When free carriers (electrons) in Ta6Sr3Si4O26 in P-62m is calculated with r2SCAN with spin–orbit coupling, the peak τ-scaled power factor σS²/τ at 300 K is 15 ×10¹⁰ W/(m K² s), the peak τ-scaled power factor σS²/τ at 600 K is 24 ×10¹⁰ W/(m K² s) and the peak τ-scaled power factor σS²/τ at 900 K is 36 ×10¹⁰ W/(m K² s).
When free carriers (electrons) in HgAg2SiSe2S2 in C2 is calculated with HSE06 with spin–orbit coupling, the peak τ-scaled power factor σS²/τ at 300 K is 1.7 ×10¹⁰ W/(m K² s), the peak τ-scaled power factor σS²/τ at 600 K is 6.4 ×10¹⁰ W/(m K² s) and the peak τ-scaled power factor σS²/τ at 900 K is 16 ×10¹⁰ W/(m K² s).
We ran HSE06 with spin–orbit coupling on holes in GeBr2F10 in P21/c (remark: The holes are so heavy that they may hop rather than move in bands, which the calculation assumes) and found that its peak τ-scaled power factor σS²/τ at 300 K is 4.6 ×10¹⁰ W/(m K² s), its peak τ-scaled power factor σS²/τ at 600 K is 4.1 ×10¹⁰ W/(m K² s) and its peak τ-scaled power factor σS²/τ at 900 K is 3.2 ×10¹⁰ W/(m K² s).
We ran r2SCAN with spin–orbit coupling on free carriers (electrons) in TiAl2CaO6 in C2/c (remark: The electrons are so heavy that they may hop rather than move in bands, which the calculation assumes) and found that its peak τ-scaled power factor σS²/τ at 300 K is 3.8 ×10¹⁰ W/(m K² s), its peak τ-scaled power factor σS²/τ at 600 K is 3.1 ×10¹⁰ W/(m K² s) and its peak τ-scaled power factor σS²/τ at 900 K is 2.5 ×10¹⁰ W/(m K² s).